DFT results

KMoO(P2O7) (#14)
functional: r2SCAN+U
formation energy relative to the convex hull: 0.0 meV per atom
density: 3.12 g/cm3

Mg2Y2Ag3Au (#107)
functional: GGA-PBEsol
cell volume per atom: 20.3 A^3/atom

BaPd2Ga2Al (Cmcm)
functional: r²SCAN
remark: metallic, and in good metals electrons carry most of the heat
bulk-to-shear modulus ratio: 2.27
longitudinal sound velocity v_L: 4.41 km/s
shear sound velocity: 2.33 km/s
mean sound speed: 2.60 km/s
characteristic Debye temperature Θ: 285 K
glass limit of κ_lat: 0.68 W/mK

TiPtTe4 (#10), under 4 GPa
functional: rev-vdW-DF2
cell volume per atom: 24.7 A^3/atom

YAg3Ni4O12 (#204)
functional: HSE
calculated bandgap energy: 0.00 eV

Sc3Mg3CuGe2 (#189)
functional: r²SCAN
shear elastic modulus: 58.1 GPa
Young's modulus E: 140 GPa
Poisson's coefficient ν: 0.20
density: 4.06 g/cm3
bulk modulus: 78.8 GPa
universal anisotropy index A^U: 0.50

Sr3InN3 (#176)
functional: r²SCAN
static dielectric constant: 16.0

CaPdTeO6 (P-31c)
functional: r2SCAN + SOC
spin-splitting energy ΔE (VB): 0.00 meV
valence-band spin-splitting constant: 0.00 eV Å
spin-splitting energy ΔE (CB): 0.00 meV
linear spin-splitting coefficient of the conduction band: 0.00 eV Å

CoNiRh (Imm2)
functional: r²SCAN
spontaneous magnetization: 1.20 T
spin polarization P at the Fermi energy: -66 %

Mn5O8 (#166)
functional: r2SCAN+U
formation energy relative to the convex hull: 100 meV per atom
density: 4.32 g/cm3
lab value: Mn5O8 (monoclinic, C2/m): density 4.85 g/cm³ (293 K)

C15 CePt2
functional: r²SCAN
imaginary part of the interband dielectric function at 3 eV: 17
imaginary part of the interband dielectric function at 5 eV: 8.2

Mn2IrCo2PdGa2 (#99)
functional: PBEsol+DMFT
maximum PM-phase persistent d-shell moment: 3.765 μB
largest unscreened (instantaneous) d-shell local moment: 3.889 μB

Sc3MoO6 (#206)
functional: r2SCAN+U
cell volume per atom: 12.0 A^3/atom

3R-Ta2CS2 (#166)
functional: r²SCAN
smallest eigenvalue of the plasma frequency tensor: 1.71 eV
E_p,mid/E_p,max of the three principal plasma energies: 1
solar absorptivity of a planar surface: 51 %
visible light transmittance of a film 10 nm thick: 57 %
plasmonic figure of merit −ε′/ε″ at 633 nm: 0.00
optical reflectivity at a wavelength of 633 nm: 24 %

K4Sr2TiP4 (#9)
functional: r2SCAN+rVV10
⟨q_Bader⟩(K): 0.74 e
⟨q_Bader⟩(Sr): 1.42 e
⟨q_Bader⟩(Ti): 1.54 e
⟨q_Bader⟩(P): -1.83 e

K3Tm2ScSe6 (#12)
functional: HSE
remark: 4f levels left out
calculated bandgap energy: 2.57 eV